Compound  Space group  Method  Worst-axis ρ0λ [×10⁻¹⁶ Ω m²]
triclinic PdNb2Ta7  P-1, No. 2  DFT (r2SCAN)  16.1
tetragonal In4ZnY5  P4/mmm, No. 123  DFT (r2SCAN)  74.0
RuPt4  R-3m  DFT (r2SCAN)  8.33
MnRhPdIn  I-4m2  DFT (r2SCAN)  34.5